First-principles data

Y₂MnS₄ (space group Fd-3m, No. 227), 300 K; DFT (r2SCAN); frequency below which heat is carried (50%) 34 cm-1; frequency below which heat is carried (90%) 97 cm-1
RbNaNpCl5 (space group C2/c); r2SCAN+rVV10; nearest neighbours (Na–Cl) 2.62 Å; nearest neighbours (Np–Cl) 2.72 Å; nearest neighbours (Rb–Cl) 3.22 Å
HfTiZr2S2Se6 (space group Pm), 1 + 1 superlattice; r2SCAN0 (remark: doubtful: the result may have an error that comes from the set-up or the analysis); onset of strong absorption (10 per μm) 2.385 eV
Cs2LiNpCl6 (space group Fm-3m); r2SCAN+U; site moments (Np) 3.69 μB
Ce₂Ni₅B₄ (space group C2/m, No. 12); DFT (r2SCAN); largest spin moment within a sphere 0.64 μB
behoite (beryllium hydroxide); DFT (r2SCAN) (remark: signs depend on the cell's orientation); ions' part of the Pockels coefficient (r63) 0.37 pm/V; ions' part of the Pockels coefficient (r41) 0.26 pm/V; ions' part of the Pockels coefficient (r52) 0.22 pm/V
BaCl₂·H₂O (space group Pnma, No. 62), K dopant on a Ba site (K_Ba); r2SCAN with HSE06 band edges (remark: further charges may be stable); unpaired electrons (charge 0) 1; unpaired electrons (charge -1) 0.00
BaYPt₂ (space group P4/mmm, No. 123); PET-MAD-S 1.6 (machine-learned potential); volume 25 Å³/atom
YSc₄Ag₅ (space group P4/mmm, No. 123); DFT (r2SCAN); absorption of a small sphere in water (400 to 700 nm) 29 μm²/μm³; absorption of a small sphere in water (700 to 1350 nm) 9.7 μm²/μm³
MnZrO₃ (space group P6₃cm, No. 185); r2SCAN+U; electrons per atom (filled shells, Mn 3d) 5.2; band centre from the valence band top (filled shells, Mn 3d) -2.54 eV; electrons per atom (filled shells, Zr 4d) 1.7; band centre from the valence band top (filled shells, Zr 4d) -4.93 eV; electrons per atom (filled shells, O 2p) 5.0; band centre from the valence band top (filled shells, O 2p) -4.02 eV
CoPt₉In₂ (space group P4/mmm, No. 123); DFT (r2SCAN); plasma frequency 4.39 eV; rms Fermi velocity 3.86 ×10⁵ m/s; resistivity times mean free path 10.9 ×10⁻¹⁶ Ω m²; lowest plasma frequency 3.47 eV; highest plasma frequency 4.78 eV; resistivity times mean free path along best axis 9.33 ×10⁻¹⁶ Ω m²
La₄Cu₄O₄SeS₃ (space group P4mm, No. 99); DFT (r2SCAN); bulk over shear modulus 2.06; longitudinal sound speed 4.78 km/s; transverse sound speed 2.59 km/s; mean sound speed 2.89 km/s; Debye temperature 334 K; minimum lattice thermal conductivity 0.83 W/(m K)
ZrTiSbP (space group P63mc); DFT (r2SCAN); resistivity times mean free path along worst axis 46.1 ×10⁻¹⁶ Ω m²
amorphous Ge₅Se₂₇Si₇Te₆₁; r2SCAN+rVV10 (remark: a learned potential made the glass; this method failed its lab check; its conductivities tend to be low); Allen-Feldman thermal conductivity at 300 K 0.125 W/(m K); thermal diffusivity at 300 K 0.109 mm²/s
Pt₂Ge₃ (space group P6₃/mmc, No. 194); DFT (r2SCAN); mean Bader basin volume (Pt) 21.2 Å³; mean Bader basin volume (Ge) 15.5 Å³
Hf₂Ni(312) slab (space group I4/mcm, No. 140), spin polarization neglected; DFT (r2SCAN); work function 3.9 eV
KBa₂BiO₅ (space group Immm, No. 71); DFT (r2SCAN); r2SCAN gap without the coupling 2.02 eV
CsRb₂TcBr₈ (space group P2/m, No. 10); r2SCAN+rVV10; states at the Fermi level 0.001 per eV per atom
Sc₂HfCu₃ (space group Cmmm, No. 65); DFT (r2SCAN); absorption of a small sphere in water (400 to 700 nm) 23 μm²/μm³; absorption of a small sphere in water (700 to 1350 nm) 8.7 μm²/μm³
BaSrCa₂Sn₂ (space group Pmn2₁, No. 31); hybrid DFT (HSE06); lattice constant a 5.244 Å; lattice constant b 8.684 Å; lattice constant c 9.706 Å; density 4.077 g/cm³; mean distance to the nearest neighbour 3.342 Å
Y7ScO12 (space group C2/c), holes; HSE06 with spin–orbit coupling (remark: The holes are so heavy that they may hop rather than move in bands, which the calculation assumes); Seebeck coefficient at 900 K (doping 1e+18 per cm³) 837 μV/K; Seebeck coefficient at 900 K (doping 1e+19 per cm³) 638 μV/K; Seebeck coefficient at 900 K (doping 1e+20 per cm³) 440 μV/K; Seebeck coefficient at 900 K (doping 1e+21 per cm³) 241 μV/K
RbTl₂BSe₃ (space group P2₁/m, No. 11); r2SCAN+rVV10; energy above hull 5 meV/atom; cohesive energy 3.48 eV/atom; density 6.19 g/cm³; formation energy with spin-orbit coupling -0.592 eV/atom
Na2Sc2RuO6 (space group C2/m); DFT (r2SCAN); electron effective mass 19.00 m_e
ZrIrPdAl (space group F-43m, No. 216); DFT (LDA); density of states within about 0.2 eV of the Fermi level 0.579 states/eV per atom; mean Fermi velocity 4.470 10⁵ m/s
C₁₄H₁₂BNO₈ (space group P-1, No. 2); r2SCAN with spin–orbit coupling; valence spin splitting 0.00 meV; valence spin splitting coefficient α 0.00 eV Å; conduction spin splitting 0.00 meV; conduction spin splitting coefficient α 0.00 eV Å
Ta₃Cr₅ (space group P4/mmm, No. 123); LAK; theoretical band gap 0.0 eV
cubic GaSb(100) on a chalcopyrite CuInTe₂(001) substrate, lattice match 2; r2SCAN+rVV10; shortest distance across 2.52 Å
Ag₂TeSe₃ (space group Immm, No. 71); DFT (r2SCAN); mean Bader charge (Ag) 0.41 e; mean Bader charge (Te) 0.70 e; mean Bader charge (Se) -0.50 e
ZnS (zinc sulphide) (space group P3m1, No. 156); DFT (r2SCAN); powder d 5.78 pm/V; largest d with pump and harmonic polarised alike 11.4 pm/V; Miller ratio 0.067 pm/V
CaYO₂ (space group P4/mmm, No. 123); DFT (r2SCAN); formation energy -3.1 eV/atom
V2CrRu (space group P4/mmm); DFT (r2SCAN); interband ε2 (0.5 eV) 32; interband ε2 (0.75 eV) 28; interband ε2 (1 eV) 31; interband ε2 (1.25 eV) 33; interband ε2 (1.5 eV) 29; interband ε2 (2 eV) 38
MgScIrRh (space group F-43m, No. 216); DFT (r2SCAN) (remark: without LO-TO splitting); highest zone-center phonon 312 cm-1